Computed values

According to r2SCAN, double perovskite Ba2MgTeO6 has a total magnetic moment of 0.00 μB per formula unit.